First-principles data

MgZn5O6 (Cm, No. 8), temperature: 300, bands: hse06, carriers: electrons, doping: 19 by r2SCAN's bands fitted to HSE06's (without spin-orbit coupling) -> band gap of the bands used, in HSE06 2.81 eV